Simulation summary

At the r²SCAN+U level, Sr2CrNpO6 in I4/m shows an energy above the ground-state hull of 11 meV/atom, a density of 6.94 g/cc and a ΔEf with SOC of -3.166 eV per atom.
At the HSE level, I-42d ZnGeP2(110) on P-4m2 Ga2AsP(112) [zincblende (110)], fit 3 (remark: not checked against measurements) shows a valence band step from Ga2AsP to ZnGeP2 of -0.21 eV and a conduction band step from Ga2AsP to ZnGeP2 of -0.11 eV.
At the HSE level, Ag(HF2)2 in Fddd, No. 70 shows a maximum absolute local magnetic moment on Ag (atomic-sphere integration) of 0.64 Bohr magnetons.
According to r²SCAN+rVV10, SiP in R3m, No. 160 has an electron effective mass in the ab plane of 0.25 m_0 and an electron effective mass along [001] of 0.88 m_0.
According to r²SCAN, La5Cu2Zn5 in C2/m, No. 12 has a C_abs/V of a small sphere in water (400–700 nm) of 26 μm²/μm³ and a C_abs/V of a small sphere in water (700–1350 nm) of 4.6 μm²/μm³.
According to r²SCAN + SOC, free carriers (electrons) in NaCl-type TmBi (remark: The undoped crystal's own electrons and holes change the coefficient by 10 μV/K or more up to 10²¹ per cm³ at 300 K, up to 10²¹ at 600 K and up to 10²¹ at 900 K, and the second set's often at heavier doping and lower temperature too. Those values hang on the overlap, and on giving electrons and holes the same relaxation time. r2SCAN can close a real gap. In the DFT code and without spin-orbit coupling, HSE06 gives these bands no gap) has a S (900 K, doping 1e+18 cm⁻³) of -18 uV/K, a S (900 K, doping 1e+19 cm⁻³) of -18 uV/K, a S (900 K, doping 1e+20 cm⁻³) of -19 uV/K and a S (900 K, doping 1e+21 cm⁻³) of -24 uV/K.
At the r²SCAN level, La3RuAg2 in P2/m, No. 10 shows a ruthenium electric field gradient (Vzz) of -2.96 ×10²¹ V/m², an EFG asymmetry parameter η at the Ru site of 0.44, a magnitude of CQ(Ru) of 33.0 MHz and a frequency of the uppermost Ru NQR line of 9.55 MHz.
According to r²SCAN, Y3Ni7B2 in R-3m, No. 166 has a ΔHf of -0.47 eV per atom.
According to r²SCAN, Zn3Al5 in P-1 has a C_abs/V of a small sphere in water (400–700 nm) of 3.2 μm²/μm³ and a C_abs/V of a small sphere in water (700–1350 nm) of 0.94 μm²/μm³.
According to r²SCAN, Y2ScZrP4 in P2/m, No. 10 has a B0 of 106 GPa.
At the HSE level, ordered CdSe0.5S0.5 in P-4m2, No. 115 shows a theoretical smallest valence-to-conduction band separation at the same k-point of 1.76 eV.
At the r²SCAN+rVV10 level, MgInSb in Pnma, No. 62 (absolute temperature 300 K) shows an upper cut-off frequency enclosing 50% of the integrated spectral thermal conductivity κ(ω) for 100 nm grains of 33 1/cm and an upper cut-off frequency enclosing 90% of the integrated spectral thermal conductivity κ(ω) for 100 nm grains of 113 1/cm.